Calculated properties

Calculations on Zr3Bi (P21/m) with r2SCAN yield an elastic stiffness C46 of -4.0 GPa.
With r2SCAN, we obtain for Nb12IrAu3 (Pmmm) a V/N of 17.6 Å^3/atom.
With PBEsol, we obtain for TlZnF3 (Pm-3m) a minimum optical phonon frequency ω_min at the Γ point (imaginary modes negative) of 73.76 cm⁻¹, a mean clamped-ion dielectric constant of 3.547, an average lattice thermal conductivity at room temperature of 1.670 W/(m·K), a mean κ_lat of the monoisotopic crystal at room temperature of 1.675 W/(m·K), a mean long-wavelength refractive index of 1.883 and a signed birefringence (n_ε − n_ω) of 0.000.
Calculations on Y3Fe2Zn (P4/mmm) with HISS (remark: doubtful) yield a V/N of 23.3 Å^3/atom.
Calculations on InPTe4 (P-42c) with r2SCAN+rVV10 (remark: has imaginary modes) yield a maximum imaginary frequency in the phonon spectrum (given as negative) of -19 cm⁻¹, a frequency of the highest phonon mode of 351 cm⁻¹ and a frequency of the highest longitudinal optical (LO) mode at the Γ point of 349 cm⁻¹.
With r2SCAN, we obtain for VMn2Ru3 (P4/mmm) a mean imaginary dielectric constant ε₂ due to interband transitions at wavelengths of 800 to 2500 nm of 52.
Calculations on monoclinic Nb2O5(100) with a 4H SiC(11-20) overlayer with r2SCAN+rVV10 with HSE06 band edges yield a valence-band offset (SiC minus Nb2O5) of 2.01 eV and a conduction-band offset (SiC minus Nb2O5) of 1.05 eV.
Calculations on the tin vacancy in Cu4SnP10 (R3m) with r2SCAN with HSE06 band edges (remark: further charges may be stable) yield an ε(0/-1) − E_v of 0.02 eV, an E_c − ε(0/-1) of 1.02 eV, an ε(-1/-2) − E_v of 0.09 eV and an E_c − ε(-1/-2) of 0.95 eV.